Calculated properties

We ran r²SCAN+rVV10 on CsSb (P212121, #19) and found that its nearest-neighbour spacing d(Sb–Sb) is 2.86 Å and its first-neighbor distance r(Cs–Sb) is 3.78 Å.

We ran DFT (r2SCAN) on PtCuAl (C2/m) and found that its per-atom electron population of the occupied Pt(5d) states is 9.1, its occupied Pt 5d band center relative to the Fermi level is -4.22 eV, its per-atom electron population of the occupied Cu(3d) states is 9.7, its occupied Cu 3d band center relative to the Fermi level is -3.31 eV, its per-atom electron population of the occupied Al(3p) states is 2.4 and its occupied Al 3p band center relative to the Fermi level is -4.72 eV.

We ran r²SCAN+rVV10 on ZnAl2Te3Se (P1) and found that its average electron effective mass is 0.24 m_0.

We ran DFT (r2SCAN) on the random-alloy phase of ZnTaSbO6 (P42/mnm, #136) and found that its E_mix is 5.2 meV atom⁻¹, its regular solution parameter Ω is 0.094 eV per shared site, its crystal density is 7.49 g/cm^3 and its deviation from Vegard's law, (V − V_Vegard)/V_Vegard is 0.3 %.